In3CsO5 (space group Pnma) by r²SCAN => hole effective mass along a 7.2 m₀, hole effective mass along the b axis 7.6 m₀, c-axis hole effective mass 16 m₀
K4Mo5O15(SeO3)2·2H2O (space group C2) by r²SCAN => c-axis hole effective mass 15 m₀